We ran r2SCAN+rVV10 on MnIn15Sb8P8 (space group C2) and found that its largest atomic moment is 3.93 μB, its magnetisation is 0.05 T, its size of the spin polarisation at Fermi level is 92 % and its lead of parallel spins over the best other order is 13 meV per magnetic atom.
We ran r2SCAN+rVV10 on Cr2Si (space group #139) and found that its largest atomic moment is 1.31 μB, its magnetisation is 0.00 T, its size of the spin polarisation at Fermi level is 0.00 % and its lead of parallel spins over the best other order is -17.7 meV per magnetic atom.
When CuC4H4O4·H2O (space group #2) is calculated with r2SCAN+rVV10, the largest atomic moment is 0.67 μB, the magnetisation is 0.00 T and the lead of parallel spins over the best other order is -26 meV per magnetic atom.
When HgNiPt3O8 (space group #166) is calculated with r2SCAN+U, the largest atomic moment is 1.68 μB, the magnetisation is 0.00 T and the lead of parallel spins over the best other order is -16 meV per magnetic atom.
When K2NpO4 (space group #139) is calculated with r2SCAN+rVV10, the largest atomic moment is 0.93 μB, the magnetisation is 0.00 T and the lead of parallel spins over the best other order is -14 meV per magnetic atom.
When Zr15Co13Bi15 (space group #119) is calculated with r2SCAN, the largest atomic moment is 0.38 μB, the magnetisation is 0.00 T, the size of the spin polarisation at Fermi level is 0.00 % and the lead of parallel spins over the best other order is -8 meV per magnetic atom.
We ran HSE06 on Al8V7O25(BO3) (space group P1) (remark: the magnetic order is undecided) and found that its largest atomic moment is 0.73 μB, its magnetisation is 0.14 T and its lead of parallel spins over the best other order is 0.0 meV per magnetic atom.
When Fe3Rh7O15 (space group #193) is calculated with r2SCAN+U, the largest atomic moment is 3.74 μB, the magnetisation is 0.21 T and the lead of parallel spins over the best other order is -299 meV per magnetic atom.
When MgCr(CO3)2 (space group #2) is calculated with HSE06+D3, the largest atomic moment is 3.21 μB, the magnetisation is 0.00 T and the lead of parallel spins over the best other order is -2 meV per magnetic atom.
When VB2O4 (space group C2/c) is calculated with HSE06, the largest atomic moment is 2.18 μB, the magnetisation is 0.00 T and the lead of parallel spins over the best other order is -246 meV per magnetic atom.
We ran r2SCAN+rVV10 on Mn2Ta5S10 (space group C2221) and found that its largest atomic moment is 4.11 μB, its magnetisation is 0.00 T, its size of the spin polarisation at Fermi level is 0.00 % and its lead of parallel spins over the best other order is -6 meV per magnetic atom.
We ran r2SCAN on SrNb2O4 (space group #62) (remark: the magnetic order is undecided) and found that its largest atomic moment is 0.20 μB, its magnetisation is 0.00 T, its size of the spin polarisation at Fermi level is 0.00 % and its lead of parallel spins over the best other order is -1 meV per magnetic atom.